First-principles data

r2SCAN meta-GGA gives Na2Cd(SeO4)2·2H2O (P21/c) an isochoric heat capacity (50 K) of 78 J/(mol K), an isochoric heat capacity (100 K) of 158 J/(mol K), an isochoric heat capacity (200 K) of 255 J/(mol K), an isochoric heat capacity (298 K) of 310 J/(mol K), an isochoric heat capacity (600 K) of 390 J/(mol K) and an isochoric heat capacity (1000 K) of 426 J/(mol K).
r2SCAN meta-GGA predicts that triclinic BiTiNbO6 (bismuth titanium niobium oxide) (P1) has an isochoric heat capacity (50 K) of 30.6 J/(mol K), an isochoric heat capacity (100 K) of 76.5 J/(mol K), an isochoric heat capacity (200 K) of 140.4 J/(mol K), an isochoric heat capacity (298 K) of 173.7 J/(mol K), an isochoric heat capacity (600 K) of 207.9 J/(mol K) and an isochoric heat capacity (1000 K) of 218.7 J/(mol K).
r2SCAN meta-GGA predicts that chantalite (CaAl2SiO4(OH)4) has an isochoric heat capacity (50 K) of 14 J/(mol K), an isochoric heat capacity (100 K) of 62 J/(mol K), an isochoric heat capacity (200 K) of 163 J/(mol K), an isochoric heat capacity (298 K) of 230 J/(mol K), an isochoric heat capacity (600 K) of 318 J/(mol K) and an isochoric heat capacity (1000 K) of 350 J/(mol K).
r2SCAN+U gives monoclinic SrCo3(P2O7)2 (P21/c) an isochoric heat capacity (50 K) of 51 J/(mol K), an isochoric heat capacity (100 K) of 152 J/(mol K), an isochoric heat capacity (200 K) of 284 J/(mol K), an isochoric heat capacity (298 K) of 363 J/(mol K), an isochoric heat capacity (600 K) of 475 J/(mol K) and an isochoric heat capacity (1000 K) of 519 J/(mol K).
r2SCAN meta-GGA predicts that Hg(OH)F (P212121) has an isochoric heat capacity (50 K) of 24.0 J/(mol K), an isochoric heat capacity (100 K) of 41.6 J/(mol K), an isochoric heat capacity (200 K) of 59.6 J/(mol K), an isochoric heat capacity (298 K) of 68.4 J/(mol K), an isochoric heat capacity (600 K) of 82.0 J/(mol K) and an isochoric heat capacity (1000 K) of 89.6 J/(mol K).
r2SCAN+U gives monoclinic ZnMnSi2O6 (C2/c) an isochoric heat capacity (50 K) of 24 J/(mol K), an isochoric heat capacity (100 K) of 67 J/(mol K), an isochoric heat capacity (200 K) of 130 J/(mol K), an isochoric heat capacity (298 K) of 168 J/(mol K), an isochoric heat capacity (600 K) of 219 J/(mol K) and an isochoric heat capacity (1000 K) of 237 J/(mol K).
r2SCAN meta-GGA gives orthorhombic Sr2ThH8 (strontium thorium hydride) (Immm) an isochoric heat capacity (50 K) of 35 J/(mol K), an isochoric heat capacity (100 K) of 60 J/(mol K), an isochoric heat capacity (200 K) of 91 J/(mol K), an isochoric heat capacity (298 K) of 131 J/(mol K), an isochoric heat capacity (600 K) of 213 J/(mol K) and an isochoric heat capacity (1000 K) of 249 J/(mol K).
r2SCAN meta-GGA gives Cs2NaVO4 (P21/m) an isochoric heat capacity (50 K) of 60.0 J/(mol K), an isochoric heat capacity (100 K) of 103.2 J/(mol K), an isochoric heat capacity (200 K) of 144.0 J/(mol K), an isochoric heat capacity (298 K) of 163.2 J/(mol K), an isochoric heat capacity (600 K) of 187.2 J/(mol K) and an isochoric heat capacity (1000 K) of 194.4 J/(mol K).
r2SCAN+U gives rhombohedral TiNb3O6 (titanium niobium oxide) (R-3) an isochoric heat capacity (50 K) of 15 J/(mol K), an isochoric heat capacity (100 K) of 63 J/(mol K), an isochoric heat capacity (200 K) of 147 J/(mol K), an isochoric heat capacity (298 K) of 190 J/(mol K), an isochoric heat capacity (600 K) of 231 J/(mol K) and an isochoric heat capacity (1000 K) of 243 J/(mol K).
r2SCAN+rVV10 predicts that tetragonal AgInGeSe4 (I-4) has an isochoric heat capacity (50 K) of 72.8 J/(mol K), an isochoric heat capacity (100 K) of 122.5 J/(mol K), an isochoric heat capacity (200 K) of 156.8 J/(mol K), an isochoric heat capacity (298 K) of 165.9 J/(mol K), an isochoric heat capacity (600 K) of 172.2 J/(mol K) and an isochoric heat capacity (1000 K) of 173.6 J/(mol K).
r2SCAN meta-GGA gives LiCrSnS4 (Imma) an isochoric heat capacity (50 K) of 24.5 J/(mol K), an isochoric heat capacity (100 K) of 72.8 J/(mol K), an isochoric heat capacity (200 K) of 133.0 J/(mol K), an isochoric heat capacity (298 K) of 153.3 J/(mol K), an isochoric heat capacity (600 K) of 168.7 J/(mol K) and an isochoric heat capacity (1000 K) of 172.2 J/(mol K).
r2SCAN meta-GGA predicts that orthorhombic Y2FeC4 (yttrium iron carbide) (Ibam) has an isochoric heat capacity (50 K) of 16.8 J/(mol K), an isochoric heat capacity (100 K) of 49.7 J/(mol K), an isochoric heat capacity (200 K) of 97.3 J/(mol K), an isochoric heat capacity (298 K) of 123.9 J/(mol K), an isochoric heat capacity (600 K) of 155.4 J/(mol K) and an isochoric heat capacity (1000 K) of 166.6 J/(mol K).